Pt5ZnP (P4/mmm) was studied in r²SCAN, where its cell volume equals 105.2 Å³ and its number of formula units Z equals 1.
zircon-type HfSiO$_{4}$ was studied in r²SCAN, where its cell volume (24 atoms) equals 258.7 Å³.
Within mBEEF, rhombohedral Bi (R-3m) is found to have a cell volume (hexagonal axes) of 208.5 Å³ and a number of atoms in the cell of 6.
Within PET-OMat-S (machine-learned potential), Pd$_{3}$CoSi$_{8}$ (R$\bar{3}$m) (remark: doubtful: it relaxed to a cell whose proportions differ from the given one's by over 8%) is found to have a cell volume (hexagonal axes) of 551.5 Å³ and a number of formula units Z of 3.